ensemble Monte Carlo (on r2SCAN's valleys corrected by HSE06) predicts that NaCl-type BaO has an electron drift mobility in the field direction from Monte Carlo simulation of 44 cm2/V·s, a mean electron energy ⟨E⟩ (F = 300 kV/cm) of 0.056 eV, a transient electron drift velocity averaged over the initial 50 nm at 300 kV/cm of 0.74 10⁷ cm/s and an electron v_d (300 kV/cm) of 0.76 10⁷ cm/s.